Computed values

Formula  Space group  Theory  Result
tetragonal F5 Hg4 Tl1  P4/nmm, tetragonal  r²SCAN with spin-orbit coupling  spin splitting at the valence edge in r2SCAN 0.000 meV; Rashba coefficient of the valence edge in r2SCAN 0.00 eV Å; spin splitting at the conduction edge in r2SCAN 0.000 meV; Rashba coefficient of the conduction edge in r2SCAN 0.00 eV Å; valley splitting of the valence edge in r2SCAN 0.000 meV
Tl3NbTe4  I-43m  r²SCAN with spin-orbit coupling  spin splitting at the valence edge in r2SCAN 0.000 meV; spin splitting at the conduction edge in r2SCAN 101 meV; Rashba coefficient of the conduction edge in r2SCAN 1.28 eV Å; share of the conduction edge's spins on one axis in r2SCAN 100 %
rhombohedral In1 Si1 Te3  R-3, rhombohedral  r²SCAN with spin-orbit coupling  spin splitting at the valence edge in r2SCAN 0.000 meV; Rashba coefficient of the valence edge in r2SCAN 0.00 eV Å; spin splitting at the conduction edge in r2SCAN 0.000 meV; Rashba coefficient of the conduction edge in r2SCAN 0.00 eV Å; valley splitting of the valence edge in r2SCAN 0.000 meV
tetragonal As2 Cu1 Ga3 Te2  P-4m2, tetragonal  r²SCAN with spin-orbit coupling  spin splitting at the valence edge in r2SCAN 2 meV; Rashba coefficient of the valence edge in r2SCAN 0.42 eV Å; spin splitting at the conduction edge in r2SCAN 0.000 meV; Rashba coefficient of the conduction edge in r2SCAN 0.18 eV Å; share of the conduction edge's spins on one axis in r2SCAN 50 %